At the r2SCAN level, Cr₂As₃ (C2/m) (remark: metallic, and in good metals electrons carry most of the heat) shows a B/G of 1.39, a longitudinal sound velocity vL of 5.12 km/s, a shear sound velocity of 3.10 km/s, a mean sound velocity vm of 3.43 km/s, a Debye temperature TD of 395 K and a minimal lattice thermal conductivity (k_min) of 0.94 W/m·K.

According to r2SCAN+rVV10, C₇H₁₀N₂O₂ (P1̄) has a B/G of 1.89, a longitudinal sound velocity vL of 4.10 km/s, a shear sound velocity of 2.28 km/s, a mean sound velocity vm of 2.54 km/s, a Debye temperature TD of 374 K and a minimal lattice thermal conductivity (k_min) of 1.2 W/m·K.

According to r2SCAN, La3YGe2 (Immm) (remark: metallic, and in good metals electrons carry most of the heat) has a B/G of 1.79, a longitudinal sound velocity vL of 3.95 km/s, a shear sound velocity of 2.23 km/s, a mean sound velocity vm of 2.48 km/s, a Debye temperature TD of 239 K and a minimal lattice thermal conductivity (k_min) of 0.49 W/m·K.

At the r2SCAN level, HfZr₃C₂Sb₂ (P3m1) (remark: metallic, and in good metals electrons carry most of the heat) shows a B/G of 2.43, a longitudinal sound velocity vL of 5.18 km/s, a shear sound velocity of 2.67 km/s, a mean sound velocity vm of 2.99 km/s, a Debye temperature TD of 341 K and a minimal lattice thermal conductivity (k_min) of 0.86 W/m·K.

At the r2SCAN level, Ba₂Cu₄BiSb₃ (P4̄m2) (remark: metallic, and in good metals electrons carry most of the heat) shows a B/G of 2.17, a longitudinal sound velocity vL of 3.62 km/s, a shear sound velocity of 1.94 km/s, a mean sound velocity vm of 2.16 km/s, a Debye temperature TD of 223 K and a minimal lattice thermal conductivity (k_min) of 0.50 W/m·K.

According to r2SCAN+rVV10, MoTeS (R3m) has a B/G of 1.53, a longitudinal sound velocity vL of 3.81 km/s, a shear sound velocity of 2.25 km/s, a mean sound velocity vm of 2.50 km/s, a Debye temperature TD of 268 K and a minimal lattice thermal conductivity (k_min) of 0.60 W/m·K.

At the r2SCAN level, YAgGa (Imm2) (remark: metallic, and in good metals electrons carry most of the heat) shows a B/G of 1.76, a longitudinal sound velocity vL of 4.57 km/s, a shear sound velocity of 2.60 km/s, a mean sound velocity vm of 2.89 km/s, a Debye temperature TD of 312 K and a minimal lattice thermal conductivity (k_min) of 0.72 W/m·K.

According to r2SCAN, BaAg₂GaF₈ (P1̄) has a B/G of 3.29, a longitudinal sound velocity vL of 3.42 km/s, a shear sound velocity of 1.59 km/s, a mean sound velocity vm of 1.79 km/s, a Debye temperature TD of 216 K and a minimal lattice thermal conductivity (k_min) of 0.60 W/m·K.

According to r2SCAN, ZnMo₂O₇ (P2₁) has a B/G of 1.02, a longitudinal sound velocity vL of 3.20 km/s, a shear sound velocity of 2.08 km/s, a mean sound velocity vm of 2.29 km/s, a Debye temperature TD of 259 K and a minimal lattice thermal conductivity (k_min) of 0.59 W/m·K.

According to r2SCAN+rVV10, C₁₀H₁₀N₈ (P2₁/c) has a B/G of 1.78, a longitudinal sound velocity vL of 4.32 km/s, a shear sound velocity of 2.45 km/s, a mean sound velocity vm of 2.72 km/s, a Debye temperature TD of 387 K and a minimal lattice thermal conductivity (k_min) of 1.2 W/m·K.

At the r2SCAN level, half-Heusler ZrRhBi shows a B/G of 2.35, a longitudinal sound velocity vL of 4.54 km/s, a shear sound velocity of 2.37 km/s, a mean sound velocity vm of 2.65 km/s, a Debye temperature TD of 282 K and a minimal lattice thermal conductivity (k_min) of 0.66 W/m·K.

According to r2SCAN+rVV10, AgSb₂Se₄ (C2/m) (remark: metallic, and in good metals electrons carry most of the heat) has a B/G of 2.72, a longitudinal sound velocity vL of 3.28 km/s, a shear sound velocity of 1.63 km/s, a mean sound velocity vm of 1.83 km/s, a Debye temperature TD of 184 K and a minimal lattice thermal conductivity (k_min) of 0.42 W/m·K.

According to r2SCAN, LaYMn₂Si₄ (Pm) (remark: metallic, and in good metals electrons carry most of the heat) has a B/G of 1.39, a longitudinal sound velocity vL of 5.92 km/s, a shear sound velocity of 3.59 km/s, a mean sound velocity vm of 3.96 km/s, a Debye temperature TD of 446 K and a minimal lattice thermal conductivity (k_min) of 1.0 W/m·K.

According to r2SCAN, NiRuZnGa (Pmmm) (remark: metallic, and in good metals electrons carry most of the heat) has a B/G of 2.11, a longitudinal sound velocity vL of 5.76 km/s, a shear sound velocity of 3.10 km/s, a mean sound velocity vm of 3.46 km/s, a Debye temperature TD of 443 K and a minimal lattice thermal conductivity (k_min) of 1.2 W/m·K.

According to r2SCAN, La₅Al₅Sn (P6̄m2) (remark: metallic, and in good metals electrons carry most of the heat) has a B/G of 1.78, a longitudinal sound velocity vL of 4.33 km/s, a shear sound velocity of 2.45 km/s, a mean sound velocity vm of 2.73 km/s, a Debye temperature TD of 272 K and a minimal lattice thermal conductivity (k_min) of 0.58 W/m·K.

According to r2SCAN, Zn(IO₃)₂ (zinc iodate) (P2₁) has a B/G of 1.86, a longitudinal sound velocity vL of 3.50 km/s, a shear sound velocity of 1.96 km/s, a mean sound velocity vm of 2.18 km/s, a Debye temperature TD of 264 K and a minimal lattice thermal conductivity (k_min) of 0.68 W/m·K.